{"compound": "monoclinic Cu2MgSiTeSe3", "space_group": "Cm, No. 8", "method": "r²SCAN", "remark": "no self-trapped carrier was found", "hole self-trapping energy [eV]": 0.00}